Computed values

PBEsol gives Mg2Hg2ZnTe5 (R3m) (R3m order with 12% unlike pairs) an energy relative to the R3m order with 25% unlike pairs of 0.890 meV/atom and a hole mass (harmonic mean over directions) of 0.207 m_e.